DFT results

Formula & Symmetry & Method & Total spin moment [μB/formula unit] \\
\hline
Na$_{2}$CdO$_{2}$ & C2/c, No. 15 & GGA-PBEsol & 0.00 \\